First-principles data

Rb2LiYP2 (P-4m2) by r²SCAN => total magnetic moment per atom 0.0 μB/atom